At the r2SCAN level, Al$_2$Mg$_{15}$La$_2$ [R$\bar{3}$m] shows an energy above the ground-state hull of 43 meV per atom, a cohesion energy of 2.23 eV/atom, a density of states at the Fermi level of 0.28 per eV per atom, a Sommerfeld constant without mass enhancement of 12.3 mJ/(mol K²) and a crystal density of 2.56 g/cm³. According to r2SCAN, Zn$_2$Ni$_5$Si [I4/mmm] has an energy above the ground-state hull of 39 meV per atom, a cohesion energy of 4.17 eV/atom, a density of states at the Fermi level of 0.51 per eV per atom, a Sommerfeld constant without mass enhancement of 9.60 mJ/(mol K²) and a crystal density of 8.52 g/cm³.